Calculated properties

compound; space group; theory; remark; magnetic moment per atom [μB/atom]; experimental value
tetragonal intermetallic La₅AgIn₄; P4/mmm; r2SCAN; -; 0.02; -
cubic intermetallic Ni₂FeGa; Fm3̄m; r2SCAN; -; 0.94; Ni2FeGa (orthorhombic martensite): saturation moment per atom 0.792 μB (5 K)
monoclinic LiSi₃N₄; Cm; r2SCAN; -; 0.00; -
monoclinic chromium nitride (Cr₃N₂); C2/m; r2SCAN; -; 0.00; -
cubic intermetallic HoPt₃; Pm3̄m; r2SCAN; 4f moments left out; 0.00; -
cubic calcium tantalum oxide (CaTa₂O₆); Pm3̄; r2SCAN; -; 0.00; -
orthorhombic lanthanum rhodium oxide (LaRh₂O₅); Pnma; r2SCAN; -; 0.12; -
CaSn2O5; Pbam; HSE06; -; 0.00; -